With derived from r2SCAN and from the RPA on formation and cohesion (on r2SCAN's orbitals), we obtain for Sc2GeS in R-3m a formation energy difference (RPA − DFT) of 0.079 eV atom⁻¹.